First-principles data

Nb₃V₂N₆ in P6₃/mcm, double counting: following, bands: pbesol, kelvin: 600
functional: PBEsol+DMFT at 600 K
magnetic ions' share of the states at the poorer edge of the gap by DMFT, taken as 0 if there is no gap or a wide band sets it: 0.00 %

WMn2B4 in Immm
functional: r2SCAN+DMFT at 600 K with a fixed double counting
magnetic ions' share of the states at the poorer edge of the gap by DMFT, taken as 0 if there is no gap or a wide band sets it: 0.00 %

V₈N in P4₂/mnm
functional: r2SCAN+DMFT at 600 K
magnetic ions' share of the states at the poorer edge of the gap by DMFT, taken as 0 if there is no gap or a wide band sets it: 0.00 %

Fe5Ni2 in R-3m, double counting: fixed, kelvin: 600
functional: r2SCAN+DMFT at 600 K with a fixed double counting
magnetic ions' share of the states at the poorer edge of the gap by DMFT, taken as 0 if there is no gap or a wide band sets it: 0.00 %

FeNi₂Ge₃ in Pnma, double counting: fixed, bands: r2scan, kelvin: 600
functional: r2SCAN+DMFT at 600 K with a fixed double counting
magnetic ions' share of the states at the poorer edge of the gap by DMFT, taken as 0 if there is no gap or a wide band sets it: 0.00 %

Cr3Ga in Pm-3n, double counting: fixed, bands: pbesol, kelvin: 600
functional: PBEsol+DMFT at 600 K with a fixed double counting
magnetic ions' share of the states at the poorer edge of the gap by DMFT, taken as 0 if there is no gap or a wide band sets it: 0.00 %

HfVPd₆ in Fm3̄m, double counting: fixed, bands: r2scan, kelvin: 600
functional: r2SCAN+DMFT at 600 K with a fixed double counting
magnetic ions' share of the states at the poorer edge of the gap by DMFT, taken as 0 if there is no gap or a wide band sets it: 0.00 %

Hf₃V₇MnAl in P3m1, double counting: fixed, bands: r2scan, kelvin: 600
functional: r2SCAN+DMFT at 600 K with a fixed double counting
magnetic ions' share of the states at the poorer edge of the gap by DMFT, taken as 0 if there is no gap or a wide band sets it: 0.00 %

CoNi₂ in P3̄m1, double counting: fixed, kelvin: 600
functional: PBEsol+DMFT at 600 K with a fixed double counting
magnetic ions' share of the states at the poorer edge of the gap by DMFT, taken as 0 if there is no gap or a wide band sets it: 0.00 %

Fe3CoAl4 in P4/mmm
functional: r2SCAN+DMFT at 600 K with a fixed double counting
magnetic ions' share of the states at the poorer edge of the gap by DMFT, taken as 0 if there is no gap or a wide band sets it: 0.00 %

Fe₄Ge₃Si in R3, double counting: fixed, bands: r2scan, kelvin: 600
functional: r2SCAN+DMFT at 600 K with a fixed double counting
magnetic ions' share of the states at the poorer edge of the gap by DMFT, taken as 0 if there is no gap or a wide band sets it: 0.00 %

AcCoO3 in C2/c, double counting: following, kelvin: 600
functional: PBEsol+DMFT at 600 K
magnetic ions' share of the states at the poorer edge of the gap by DMFT, taken as 0 if there is no gap or a wide band sets it: 72 %

Co₃Al₂Sn₂ in Immm
functional: PBEsol+DMFT at 600 K with a fixed double counting
magnetic ions' share of the states at the poorer edge of the gap by DMFT, taken as 0 if there is no gap or a wide band sets it: 0.00 %
mean lasting moment of the Co atoms by DMFT: 0.23 μB

perovskite CaRuO₃
functional: r2SCAN+DMFT at 600 K
magnetic ions' share of the states at the poorer edge of the gap by DMFT, taken as 0 if there is no gap or a wide band sets it: 0.00 %

KNa₂Sc₂TiSe₆ in P31m
functional: PBEsol+DMFT at 600 K with a fixed double counting
magnetic ions' share of the states at the poorer edge of the gap by DMFT, taken as 0 if there is no gap or a wide band sets it: 0.00 %

Sr₃Tc₄O₁₂ in Im3̄m, double counting: following, bands: r2scan, kelvin: 600
functional: r2SCAN+DMFT at 600 K
magnetic ions' share of the states at the poorer edge of the gap by DMFT, taken as 0 if there is no gap or a wide band sets it: 0.00 %